Computed values

PBEsol+D3(BJ) predicts that Ge<sub>3</sub>S<sub>4</sub>Te<sub>2</sub> (space group P3m1) (+1% biaxial strain in the (0001) plane) has a computed energy gap of 0.0 eV.

DFT (r2SCAN) gives Ca<sub>2</sub>CuPd (space group P2<sub>1</sub>/m) a mean Ca Bader volume of 15.5 Å^3, a mean Pd Bader volume of 34.7 Å^3 and a mean Cu Bader volume of 28.4 Å^3.

DFT (r2SCAN) gives Hg<sub>2</sub>Mo<sub>2</sub>O<sub>7</sub> (space group P2/c) an avg. Bader charge (Hg) of 0.68 e, an avg. Bader charge (Mo) of 2.82 e and an avg. Bader charge (O) of -1.00 e.

DFT (r2SCAN) gives La<sub>3</sub>N<sub>4</sub>Ta (space group Pmn2<sub>1</sub>) an E<sub>f</sub> of -1.5 eV atom⁻¹.

DFT (r2SCAN) predicts that MgZn4S5 (space group P3m1) (at 300 K) has a grain-interior phonon thermal conductivity parallel to a at 100 nm grain size of 9.1 W m-1 K-1, a κ<sub>L</sub> ∥ b (within one 100 nm grain) of 9.1 W m-1 K-1 and a c-axis κ<sub>ph</sub> within one 100 nm crystallite of 3.7 W m-1 K-1.

r2SCAN+rVV10 predicts that C<sub>16</sub>H<sub>19</sub>OP (space group P2<sub>1</sub>) has an energy above the convex hull of 114 meV/atom, a cohesive energy (E<sub>coh</sub>) of 4.84 eV atom⁻¹ and a theoretical density of 1.28 g cm⁻³.

DFT (r2SCAN) predicts that GeLaMg<sub>2</sub>Si (space group I4mm) has a NN Ge–Si separation of 2.49 angstrom, a NN Mg–Si separation of 2.72 angstrom and a NN La–Si separation of 3.32 angstrom.

DFT (r2SCAN) gives MgSn<sub>3</sub>Zr<sub>5</sub> (space group P6<sub>3</sub>/mcm) an E<sub>f</sub> of -0.5 eV atom⁻¹.